We ran r2SCANh on RuMg$_2$Cl$_6$ (C2/m) and found that its magnetic moment is 0.00 μB/formula unit.
We ran r²SCAN on AlIrCoTa (F$\bar{4}$3m) and found that its magnetic moment is 2.0 μB/formula unit.
When LaMnO3 (Pnma) is calculated with r²SCAN, the total spin moment per formula unit is 4.0 μB.
When Cr$_2$Rb$_6$O$_7$ (P2$_1$/c) is calculated with PBE+U, the total spin moment is 0.00 μB per formula unit.
We ran r²SCAN on InSbNi$_2$O$_6$ (R3) and found that its total spin moment is 0.00 μB per formula unit.
When Al$_2$RhLi (Fm$\bar{3}$m) is calculated with LDA, the total spin moment is 0.00 μB/formula unit.
We ran r2SCANh on InBiS$_2$ (P2$_1$/m) and found that its total spin moment is 0.00 μB per formula unit.
We ran PBEsol on Al$_5$Ni$_3$Mo$_4$B$_4$ (Pmmm) and found that its net moment is 0.00 μB/formula unit.
When TiPbSrBaO$_6$ (I$\bar{4}$) is calculated with r²SCAN, the total spin moment per formula unit is 0.00 μB.
When Hg$_7$Cu$_{16}$PbGe$_8$S$_{32}$ (Cm) is calculated with r2SCANh, the magnetic moment is 0.00 μB per formula unit.
When V5Ni4P4 (I4/m) is calculated with PBE, the magnetic moment is 0.00 μB per formula unit.
We ran r²SCAN on TaGdN$_2$ (P6$_3$/mmc) and found that its net moment is 7.0 μB/formula unit.
We ran r²SCAN on Mn2BiTe (P4/nmm) and found that its net moment is 0.00 μB/formula unit.
When AgNa$_2$SbI$_6$ (R3) is calculated with r²SCAN, the total spin moment is 0.00 μB/formula unit.
When Ru$_3$Sm$_2$Ge$_5$ (Ibam) is calculated with r2SCAN+rVV10 (remark: 4f moments left out), the total magnetic moment per formula unit is 0.00 μB.
We ran r2SCAN+rVV10 on SrCa2Sb2 (P-3m1) and found that its net moment is 0.00 μB/formula unit.
We ran PBEsol on PbZnCu$_2$O$_4$ (P$\bar{3}$m1) (remark: doubtful; another spin order may be lower) and found that its total magnetic moment per formula unit is 0.73 μB.
We ran HSE06 on ZnCoTe2 (P-4m2) and found that its magnetic moment is 0.00 μB/formula unit.
When Ga$_2$PbS$_4$ (Cccm) is calculated with r²SCAN, the total magnetic moment per formula unit is 0.00 μB.
We ran r2SCAN+rVV10 on NbSeO$_4$F (Pmm2) and found that its net moment is 0.00 μB/formula unit.
When CuSr$_2$O$_2$Cl$_2$ (I4/mmm) is calculated with r2SCAN0 (remark: in its own antiferromagnetic order), the total magnetic moment is 0.00 μB/formula unit.
We ran r2SCAN+rVV10 on Rb3PaSb3Se8 (R-3m) and found that its total magnetic moment is 1.00 μB per formula unit.
When InAsO3 (Pnma) is calculated with HSE06, the magnetic moment per formula unit is 0.00 μB.
When HoAs$_2$O$_4$I (P4/mmm) is calculated with PBEsol (remark: another spin order may be lower), the magnetic moment is 3.99 μB/formula unit.
When CaNi3Zn2 (Cmmm) is calculated with r2SCAN+rVV10, the magnetic moment per formula unit is 0.00 μB.
We ran r2SCAN+rVV10 on ZrCuTe$_2$ (P$\bar{3}$m1) and found that its magnetic moment is 0.00 μB per formula unit.
When Mo$_2$FeBi$_3$O$_{12}$ (C2/c) is calculated with r2SCAN+U, the magnetic moment is 0.00 μB per formula unit.
We ran PBEsol on Cr$_2$CuAgO$_4$ (C2/m) (remark: another spin order may be lower) and found that its magnetic moment is 6.0 μB/formula unit.
When BaAl2 (Imma) is calculated with r²SCAN, the magnetic moment per formula unit is 0.00 μB.
We ran LDA on ZrFe$_4$Hf (F$\bar{4}$3m) and found that its total spin moment is 3.90 μB per formula unit.
We ran HSEsol on ZnCoPb$_2$S$_4$ (P4/mmm) (remark: another spin order may be lower) and found that its net moment per formula unit is 1.00 μB.
We ran LDA on B2 CuTi (Pm$\bar{3}$m) and found that its net magnetic moment per formula unit is 0.56 μB.